Computed values

Crystal; System; Functional; Remark; Result
monoclinic hafnium(IV) oxide; hafnium-site niobium neighboring hafnium-site aluminum; HSE; the host may rearrange around Al_Hf(+1); E_bind for Fermi level at the host's own trapped hole's level (energy released on pairing) -0.17 eV
CuAu-type GaInAs₂; hydrogen in an interstitial position neighboring indium-site tin, atomically ordered alloy; r²SCAN; -; E_bind for Sn_In (q = +1) + Hᵢ (q = +1) → (Sn_In–Hᵢ) (q = +2) (energy released on pairing) -0.27 eV